{"compound": "SmVSb3", "space_group": "Pbcm", "method": "r²SCAN", "volume of the unit cell [Å³]": 497.6, "number of formula units Z": 4, "volume per atom [Å³]": 24.88}
{"compound": "NaSn2As2", "space_group": "R-3m", "method": "PET-OMat-S (machine-learned potential)", "volume of the unit cell (hexagonal axes, 15 atoms) [Å³]": 403.2}
{"compound": "Sr3In4Ga2As6", "space_group": "P6_3mc", "method": "r²SCAN", "volume of the unit cell [Å³]": 814.8, "number of atoms in the cell": 30}
{"compound": "NaKCl2", "space_group": "P4/mmm", "method": "GGA-PBE", "volume of the unit cell [Å³]": 114.0, "number of formula units Z": 1}
{"compound": "VMoC", "space_group": "P2_1/c", "method": "r²SCAN", "volume of the unit cell [Å³]": 139.4, "number of atoms in the cell": 12}
{"compound": "half-Heusler NbFeBi", "space_group": "F-43m", "method": "r²SCAN+rVV10", "volume of the unit cell (Z = 4) [Å³]": 219.4, "volume per atom [Å³]": 18.28}
{"compound": "KCdAs", "space_group": "P4/nmm", "method": "GGA-PBEsol", "volume of the unit cell (Z = 2) [Å³]": 161.0}
{"compound": "InAl3S4", "space_group": "P6_3mc", "method": "MACE-MPA-0+D3(BJ) (machine-learned potential)", "volume of the unit cell (16 atoms) [Å³]": 362.2}
{"compound": "Tl2TiO3", "space_group": "Pnma", "method": "HSE", "volume of the unit cell (24 atoms) [Å³]": 481.0}
{"compound": "CoMn", "space_group": "Pm-3m", "method": "MEAM (force field)", "volume of the unit cell [Å³]": 22.77, "number of atoms in the cell": 2}
{"compound": "Ni5O4(SO4)", "space_group": "R-3m", "method": "r²SCAN+U", "volume of the unit cell (hexagonal axes) [Å³]": 823.2, "number of formula units Z": 6}
{"compound": "Au5SiP", "space_group": "P4/mmm", "method": "HSE", "volume of the unit cell [Å³]": 124.1, "number of formula units Z": 1, "volume per atom [Å³]": 17.73}